Calculated properties

## single-layer SnS$_{2}$ in contact with graphite
r2SCAN+rVV10 with HSE06 band edges results
remark: this method failed a lab check: a barrier's change between two contacts, against spectra
Schottky barrier Φ$_{n}$: 0.259 eV
Schottky barrier Φ$_{p}$: 2.20 eV

## Al in place of Si at the interface of NiSi(001) on Si(001), 1.12×10¹⁴ per cm²
HSE06 hybrid DFT results
remark: this method puts another site lower; an idealized interface; the same calculation in r2SCAN failed its lab check
electron injection barrier at the contact: 0.89 eV
hole Schottky barrier height: 0.26 eV